DFT results

Within r²SCAN+rVV10, Ag4SeS (space group I41md) is found to have an energy above the ground-state hull of 125 meV per atom, a cohesive energy of 3.07 eV/atom and a crystallographic density Dx of 6.53 g/cm3. In the lab, Ag4SeS (aguilarite, P21/c) shows a density of 7.59 g/cm³.
Within r²SCAN+D3(BJ), Pt2TiS3Se3 (space group Cm) is found to have a lowest q = 0 optical phonon frequency ν_opt (minus sign if imaginary) of 37.71 1/cm.
Within HSE06 hybrid DFT, n-type carriers in SnCuDy (space group P63mc) is found to have a thermopower at 600 K for a doping level of 1e+18 cm⁻³ of -19 μV K⁻¹, a thermopower at 600 K for a doping level of 1e+19 cm⁻³ of -19 μV K⁻¹, a thermopower at 600 K for a doping level of 1e+20 cm⁻³ of -20 μV K⁻¹ and a thermopower at 600 K for a doping level of 1e+21 cm⁻³ of -22 μV K⁻¹.
Ag2IrBa6 (space group P21/c) was studied in r2SCAN meta-GGA, where its cell volume per atom equals 45.1 Å^3/atom.
Al6TiSc (space group P-6m2) was studied in r2SCAN meta-GGA, where its absolute value of eQV_zz/h at the titanium nucleus equals 5.96 MHz and its highest-frequency Ti NQR line equals 1.28 MHz.
Within r2SCAN meta-GGA, IrSc3O6 (space group R-3) is found to have a length of lattice vector a of 8.850 Å and a cell parameter along the c axis of 10.37 Å.
FeCuLa2O6 (space group P21/c) was studied in HSE06 hybrid DFT, where its calculated minimum direct energy gap equals 1.84 eV.
Within HSE06 hybrid DFT, Pr on Cd's site in Cu2CdGeTe2Se2 (space group Fmm2) (remark: 4f levels left out) is found to have a (0/1+) defect level above the top of the valence band of 0.59 eV and a (0/1+) defect level below the bottom of the conduction band of 0.02 eV.
Within r2SCAN meta-GGA, LiGe2N3 (space group Cmc21) is found to have a bulk/shear modulus ratio of 1.44, a speed of sound (longitudinal) of 7.34 km s⁻¹, a shear sound velocity of 4.41 km s⁻¹, an average sound velocity of 4.88 km s⁻¹, a Debye temperature of 652 K and a lower limit of lattice thermal conductivity of 1.8 W/m-K.
Within r²SCAN+rVV10, Mo2CrO8 (space group P-3m1) is found to have an enthalpy of formation of -2.04 eV/atom.
Within r²SCAN+rVV10, a substitutionally disordered alloy of Al0.511Ga0.489Sb (space group F-43m) is found to have a ΔH_mix of 3.6 meV per atom, an alloy interaction parameter of 0.029 eV per shared site, a crystallographic density Dx of 4.88 g/cm3 and a relative volume deviation from Vegard's law of 0.0 %.
Within r2SCAN meta-GGA, PuNa2S3 (space group C2/m) is found to have an occupation n_6d per Pu atom of 2.4, an occupation n_5f per Pu atom of 5.0, a Pu 5f-band center vs. VBM (occupied states) of -1.35 eV, an occupation n_3p per S atom of 4.7 and a S 3p-band center vs. VBM (occupied states) of -1.91 eV.
Within r2SCAN meta-GGA, Ir3Rh2V3 (space group Immm) is found to have a calculated electronic band gap Eg with SOC included of 0.00 eV.
Within r2SCAN meta-GGA, Zr5AgIn3 (space group P63/mcm) is found to have a 400–700 nm absorption cross section per volume of a sphere in water in the small-particle limit of 17 μm²/μm³ and a 700–1350 nm absorption cross section per volume of a sphere in water in the small-particle limit of 5.8 μm²/μm³.
BeZn4S5 (space group I-4m2) was studied in r²SCAN with HSE06 band edges, where its p-type doping limit above the VBM equals -0.24 eV and its n-type doping limit below the CBM equals 0.73 eV.
Within HSE06, as a correction to r²SCAN+rVV10, the (111) surface of BaTeS3 (space group Pnma) is found to have a surface HSE06 ionization potential of 6.22 eV and a surface HSE06 electron affinity of 3.54 eV.
Fe2(SO4)3 (space group R-3) was studied in r²SCAN+U shifted to the HSE06 gap, where its energy at which direct absorption first reaches 1 per micrometre equals 3.74 eV, its calculated E_onset − Eg equals 0.01 eV, its energy at which direct absorption first reaches 10 per micrometre equals 3.84 eV, its direct absorption coefficient at 589 nm equals 0.00 per μm and its ideal solar cell efficiency η (thickness L = 0.5 μm, direct absorption) equals 0.4 %.
Zr5CSb3 (space group P63/mcm) was studied in r2SCAN meta-GGA, where its crystallographic density Dx equals 7.70 g/cm3, its E_hull (compound itself excluded from the hull) equals -11 meV per atom, its cohesive energy equals 5.74 eV/atom and its DOS at the Fermi level equals 0.69 per eV per atom.
Au2PtPd3 (space group P4/mmm) was studied in r2SCAN meta-GGA, where its ε″ (interband, 3 eV) equals 11 and its ε″ (interband, 5 eV) equals 4.7.
Within r2SCAN meta-GGA, SnAuPtPd (space group I-4m2) is found to have a DOS at the Fermi level of 0.52 per eV per atom.
Within r2SCAN meta-GGA, IrNdBa2O6 (space group Fm-3m) (remark: 4f levels left out) is found to have a total magnetization excluding 4f moments of 2 μB per formula unit, a magnetization μ₀M without 4f moments of 0.15 T and a percentage spin polarisation at EF without 4f moments of -100.
SnPb4Se5 (space group R-3m) (-2.4% uniaxial strain along [1-100]) was studied in GFN1-xTB (tight binding), where its cell volume per atom equals 25.1 Å^3/atom.
A phosphorus-site vacancy in SrGe2P2 (space group P42mc) was studied in r²SCAN with HSE06 band edges, where its (0/1+) defect level above the top of the valence band equals 0.53 eV, its (0/1+) defect level below the bottom of the conduction band equals 0.59 eV, its (1-/0) defect level above the top of the valence band equals 0.64 eV and its (1-/0) defect level below the bottom of the conduction band equals 0.49 eV.
An oxygen–silicon divacancy in sinoite (Si2N2O) was studied in HSE06 hybrid DFT (remark: v_O–v_Si(-4) may not be converged; v_Si(-4) may not be converged; v_Si can rearrange into a lower defect), where its association energy (Fermi energy at the conduction band edge, positive = bound) equals 0.25 eV.